Simulation summary

PBEsol+D3(BJ) predicts that NbOs3 (Pm-3m) has an isotropic Poisson ratio (VRH) of 0.275, a longitudinal wave velocity of the polycrystalline aggregate of 5.750 km s⁻¹, a transverse wave speed cT in a polycrystalline solid of 3.203 km s⁻¹ and a Debye temperature ΘD from the average sound velocity of 436.6 K.

DFT (PBEsol) gives CGe₇ (No. 215) an isotropic Poisson ratio (VRH) of 0.255, an empirical Vickers hardness estimate of 7.372 GPa, a longitudinal wave velocity of the polycrystalline aggregate of 5.220 km s⁻¹, a transverse wave speed cT in a polycrystalline solid of 2.995 km s⁻¹ and a Debye temperature ΘD from the average sound velocity of 365.8 K.

BEEF-vdW predicts that TaMn₄Ru intermetallic (No. 216) has an isotropic Poisson ratio (VRH) of 0.300, a longitudinal wave velocity of the polycrystalline aggregate of 6.249 km s⁻¹, a transverse wave speed cT in a polycrystalline solid of 3.342 km s⁻¹ and a Debye temperature ΘD from the average sound velocity of 479.1 K.